wurtzite AlN (space group P63mc), O on N's site next to interstitial H by HSE06 (remark: at or just beyond a band edge in HSE06) → transition level above valence band (0/-2) 5.65 eV, transition level below conduction band (0/-2) -0.05 eV
15R-carborundum (space group R3m), Si antisite on the C site (SiC), site 3a at 0 0 0.05 by DD-RSH-CAM → transition level above valence band (+1/0) 0.55 eV, transition level below conduction band (+1/0) 2.53 eV
CaSnF₆ (space group Fm-3m), Sn antisite on the Ca site (SnCa) by r2SCAN with HSE06 band edges (remark: further charges may be stable) → transition level above valence band (+2/0) 4.35 eV, transition level below conduction band (+2/0) 3.75 eV
monoclinic AlNbO4 (space group C2/m), interstitial Al by r2SCAN with HSE06 band edges (remark: further charges may be stable) → transition level above valence band (+3/+1) 3.48 eV, transition level below conduction band (+3/+1) 1.19 eV, transition level above valence band (+1/0) 3.72 eV, transition level below conduction band (+1/0) 0.95 eV